{"compound": "monoclinic BiO3Sr", "space_group": "P2_1/c, #14", "system": "at 300 K", "method": "DFT-r2SCAN", "lattice thermal conductivity [W m⁻¹ K⁻¹]": 1.9, "isotopically pure lattice thermal conductivity [W m⁻¹ K⁻¹]": 1.9, "lattice thermal conductivity κ_L for 100 nm grains [W m⁻¹ K⁻¹]": 1.6, "lattice contribution to the thermal diffusivity [mm²/s]": 0.81, "isochoric heat capacity Cv [MJ/(m³ K)]": 2.33, "heat-capacity-weighted anharmonic phonon linewidth as a percentage of frequency": 5.6}
{"compound": "orthorhombic F3OSb", "space_group": "P2_12_12_1, #19", "system": "at 600 K", "method": "DFT-r2SCAN", "lattice contribution to the thermal conductivity parallel to a [W m⁻¹ K⁻¹]": 1.1, "κ_L,b [W m⁻¹ K⁻¹]": 1.0, "κ_L along c [W m⁻¹ K⁻¹]": 1.2}
{"compound": "monoclinic Ba2GeTe5", "space_group": "Cm, #8", "system": "at 300 K", "method": "r²SCAN+rVV10", "lattice thermal conductivity [W m⁻¹ K⁻¹]": 0.39, "isotopically pure lattice thermal conductivity [W m⁻¹ K⁻¹]": 0.39, "lattice thermal conductivity κ_L for 100 nm grains [W m⁻¹ K⁻¹]": 0.35, "lattice contribution to the thermal diffusivity [mm²/s]": 0.36, "isochoric heat capacity Cv [MJ/(m³ K)]": 1.07, "heat-capacity-weighted anharmonic phonon linewidth as a percentage of frequency": 6.8}
{"compound": "La4FeGa3O12", "space_group": "P-1", "system": "at 600 K", "method": "r²SCAN+U", "lattice thermal conductivity [W m⁻¹ K⁻¹]": 2.5, "isotopically pure lattice thermal conductivity [W m⁻¹ K⁻¹]": 2.5, "lattice thermal conductivity κ_L for 100 nm grains [W m⁻¹ K⁻¹]": 2.2, "lattice contribution to the thermal diffusivity [mm²/s]": 0.78, "isochoric heat capacity Cv [MJ/(m³ K)]": 3.27, "heat-capacity-weighted anharmonic phonon linewidth as a percentage of frequency": 7.0}
{"compound": "monoclinic N3PSi", "space_group": "Cc, #9", "system": "at 300 K", "method": "DFT-r2SCAN", "lattice contribution to the thermal conductivity parallel to a [W m⁻¹ K⁻¹]": 98, "κ_L,b [W m⁻¹ K⁻¹]": 88, "κ_L along c [W m⁻¹ K⁻¹]": 100}
{"compound": "La3NS3", "space_group": "Pnma", "system": "at 600 K", "method": "DFT-r2SCAN", "lattice contribution to the thermal conductivity parallel to a [W m⁻¹ K⁻¹]": 0.76, "κ_L,b [W m⁻¹ K⁻¹]": 1.8, "κ_L along c [W m⁻¹ K⁻¹]": 0.80}
{"compound": "Fe12O13", "space_group": "P1", "system": "at 300 K", "method": "r²SCAN+U", "lattice contribution to the thermal conductivity parallel to a [W m⁻¹ K⁻¹]": 4.5, "κ_L,b [W m⁻¹ K⁻¹]": 4.4, "κ_L along c [W m⁻¹ K⁻¹]": 4.0}
{"compound": "orthorhombic BaGeN4Y2", "space_group": "Cmcm, #63", "system": "at 300 K", "method": "DFT-r2SCAN", "lattice contribution to the thermal conductivity parallel to a [W m⁻¹ K⁻¹]": 9.3, "κ_L,b [W m⁻¹ K⁻¹]": 6.4, "κ_L along c [W m⁻¹ K⁻¹]": 6.9}
{"compound": "rhombohedral Cr2GeNiO6", "space_group": "R3, #146", "system": "at 300 K", "method": "r²SCAN+U", "lattice contribution to the thermal conductivity parallel to a [W m⁻¹ K⁻¹]": 24, "κ_L,b [W m⁻¹ K⁻¹]": 24, "κ_L along c [W m⁻¹ K⁻¹]": 25}
{"compound": "monoclinic GePtS4", "space_group": "C2/m, #12", "system": "at 300 K", "method": "r²SCAN+rVV10", "lattice contribution to the thermal conductivity parallel to a [W m⁻¹ K⁻¹]": 3.7, "κ_L,b [W m⁻¹ K⁻¹]": 34, "κ_L along c [W m⁻¹ K⁻¹]": 32}
{"compound": "α-O4TeV", "space_group": "P2_1/c, #14", "system": "at 300 K", "method": "r²SCAN+U", "lattice thermal conductivity [W m⁻¹ K⁻¹]": 7.7, "isotopically pure lattice thermal conductivity [W m⁻¹ K⁻¹]": 7.7, "lattice thermal conductivity κ_L for 100 nm grains [W m⁻¹ K⁻¹]": 4.5, "lattice contribution to the thermal diffusivity [mm²/s]": 3.2, "isochoric heat capacity Cv [MJ/(m³ K)]": 2.42, "heat-capacity-weighted anharmonic phonon linewidth as a percentage of frequency": 1.4}
{"compound": "monoclinic Mg3O4Zn", "space_group": "Cm, #8", "system": "at 300 K", "method": "DFT-r2SCAN", "lattice thermal conductivity [W m⁻¹ K⁻¹]": 35, "isotopically pure lattice thermal conductivity [W m⁻¹ K⁻¹]": 37, "lattice thermal conductivity κ_L for 100 nm grains [W m⁻¹ K⁻¹]": 19, "lattice contribution to the thermal diffusivity [mm²/s]": 13, "isochoric heat capacity Cv [MJ/(m³ K)]": 2.61, "heat-capacity-weighted anharmonic phonon linewidth as a percentage of frequency": 0.66}
{"compound": "monoclinic Mg2O8Ta2V", "space_group": "C2/c, #15", "system": "at 600 K", "method": "r²SCAN+U", "lattice thermal conductivity [W m⁻¹ K⁻¹]": 3.1, "isotopically pure lattice thermal conductivity [W m⁻¹ K⁻¹]": 3.1, "lattice thermal conductivity κ_L for 100 nm grains [W m⁻¹ K⁻¹]": 2.5, "lattice contribution to the thermal diffusivity [mm²/s]": 0.90, "isochoric heat capacity Cv [MJ/(m³ K)]": 3.39, "heat-capacity-weighted anharmonic phonon linewidth as a percentage of frequency": 3.5}
{"compound": "triclinic MgO8P2SrV", "space_group": "P-1, #2", "system": "at 300 K", "method": "r²SCAN+U", "lattice contribution to the thermal conductivity parallel to a [W m⁻¹ K⁻¹]": 3.0, "κ_L,b [W m⁻¹ K⁻¹]": 2.2, "κ_L along c [W m⁻¹ K⁻¹]": 2.4}
{"compound": "rhombohedral La3O6Y", "space_group": "R-3, #148", "system": "at 600 K", "method": "DFT-r2SCAN", "lattice thermal conductivity [W m⁻¹ K⁻¹]": 3.7, "isotopically pure lattice thermal conductivity [W m⁻¹ K⁻¹]": 3.7, "lattice thermal conductivity κ_L for 100 nm grains [W m⁻¹ K⁻¹]": 2.6, "lattice contribution to the thermal diffusivity [mm²/s]": 1.6, "isochoric heat capacity Cv [MJ/(m³ K)]": 2.27, "heat-capacity-weighted anharmonic phonon linewidth as a percentage of frequency": 5.0}
{"compound": "InSbS", "space_group": "C2/m", "system": "at 300 K", "method": "r²SCAN+rVV10", "lattice thermal conductivity [W m⁻¹ K⁻¹]": 4.6, "isotopically pure lattice thermal conductivity [W m⁻¹ K⁻¹]": 4.6, "lattice thermal conductivity κ_L for 100 nm grains [W m⁻¹ K⁻¹]": 3.0, "lattice contribution to the thermal diffusivity [mm²/s]": 3.5, "isochoric heat capacity Cv [MJ/(m³ K)]": 1.33, "heat-capacity-weighted anharmonic phonon linewidth as a percentage of frequency": 1.3}